DFT results

| Crystal | Space group | System | Functional | Result | experimental value |
|---|---|---|---|---|---|
| AlCuRh2 | #225 | - | PET-OMat-S (machine-learned potential) | lowest optical phonon frequency at Γ (imaginary shown as negative) 168.4 cm-1 | - |
| Si5Sn | P3m1 | - | LDA | lowest optical phonon frequency at Γ (imaginary shown as negative) 69.72 cm-1 | - |
| PbSi3Ge4 | R3m | -0.75% biaxial strain in the (0001) plane | r²SCAN | lowest optical phonon frequency at Γ (imaginary shown as negative) 34.85 cm-1 | - |
| MoNb2Si4Zr | #166 | - | PET-OMAD-S (machine-learned potential) | lowest optical phonon frequency at Γ (imaginary shown as negative) 116.1 cm-1 | - |
| BNi3 | #167 | - | r²SCAN | lowest optical phonon frequency at Γ (imaginary shown as negative) 92.05 cm-1 | - |
| AlNiPtTi | #216 | 8 GPa | EAM (force field) | lowest optical phonon frequency at Γ (imaginary shown as negative) 145.5 cm-1 | - |
| V3Ag2 | I4/mmm | - | GGA-PBEsol | lowest optical phonon frequency at Γ (imaginary shown as negative) 101.9 cm-1 | - |
| C3H9Br2IS | #15 | - | r²SCAN | lowest optical phonon frequency at Γ (imaginary shown as negative) 10.91 cm-1 | - |
| Co2N | #58 | [010], [100] shear strain component = +1.8% | GGA-PBEsol | lowest optical phonon frequency at Γ (imaginary shown as negative) 110.1 cm-1 | - |
| Pt6Si4Ti | #187 | - | GGA-PBEsol | lowest optical phonon frequency at Γ (imaginary shown as negative) 29.56 cm-1 | - |
| CaPbSr2Te4 | #10 | uniaxially strained by +1% along [001] | BEEF-vdW | lowest optical phonon frequency at Γ (imaginary shown as negative) 36.76 cm-1 | - |
| Pt2Y3Zn | #123 | - | MACE-MPA-0 (machine-learned potential) | lowest optical phonon frequency at Γ (imaginary shown as negative) 48.26 cm-1 | - |
| BCl | #137 | 2 GPa | rVV10 | lowest optical phonon frequency at Γ (imaginary shown as negative) 21.71 cm-1 | - |
| CaF6Re | #148 | (11-20)-plane biaxial strain: +2%, cell clamped out of plane | HSE | lowest optical phonon frequency at Γ (imaginary shown as negative) 45.89 cm-1 | - |
| GeInLa2 | #123 | - | GGA-PBEsol | lowest optical phonon frequency at Γ (imaginary shown as negative) 65.92 cm-1 | - |
| B4VZr2 | #71 | (001)-plane biaxial strain: +1.2% | r²SCAN | lowest optical phonon frequency at Γ (imaginary shown as negative) 176.0 cm-1 | - |
| hcp Hf | #194 | - | GGA-PBEsol | lowest optical phonon frequency at Γ (imaginary shown as negative) 79.24 cm-1; phonon contribution to the basal-plane electrical resistivity at 300 K 30.58 micro-ohm cm; ρc (phonon-limited, 300 K) 27.73 micro-ohm cm; electron-phonon coupling constant λ 0.408; mean free path le of conduction electrons at 300 K 5.061 nm | resistivity = 32 μΩ cm (hexagonal, single crystal, in the basal plane, 273 K), resistivity = 32.7 μΩ cm (hexagonal, single crystal, along c, 273 K), electron–phonon coupling constant = 0.34 (empirical, from tunnelling, Tc and specific heat) |
| SrAg2S2 | P-3m1 | - | GGA-PBEsol | lowest optical phonon frequency at Γ (imaginary shown as negative) 65.52 cm-1 | - |
| CuHfSn | #216 | - | optB88-vdW | lowest optical phonon frequency at Γ (imaginary shown as negative) 149.6 cm-1 | - |
| Ba4O5Sr | #87 | [110], [001] shear strain component = +1.12% | r2SCAN+D4 | lowest optical phonon frequency at Γ (imaginary shown as negative) 76.02 cm-1; average high-frequency dielectric constant 3.837; directionally averaged long-wavelength refractive index 1.959 | - |
| Cu7Ir | #225 | - | GGA-PBEsol | lowest optical phonon frequency at Γ (imaginary shown as negative) 99.62 cm-1; electron-phonon coupling constant λ 0.153; mean free path le of conduction electrons at 300 K 15.91 nm | - |
| Ca2SSe | R-3m | +0.75% biaxial strain in the (0001) plane | GGA-PBEsol | lowest optical phonon frequency at Γ (imaginary shown as negative) 148.3 cm-1; average high-frequency dielectric constant 5.521; κl,avg (300 K) 9.022 W/m·K; 300 K lattice thermal conductivity (LTC) transverse to the c axis 9.079 W/m·K; lattice thermal conductivity parallel to c (300 K) 8.906 W/m·K; isotropic average of the lattice thermal conductivity tensor at 300 K in the absence of isotopic disorder 9.519 W/m·K | - |
| BeCl4Cu2 | #121 | 4 GPa | PET-OMat-S (machine-learned potential) | lowest optical phonon frequency at Γ (imaginary shown as negative) 54.78 cm-1 | - |
| AlMo | #227 | - | vdW-DF3-opt1 | lowest optical phonon frequency at Γ (imaginary shown as negative) 186.4 cm-1 | - |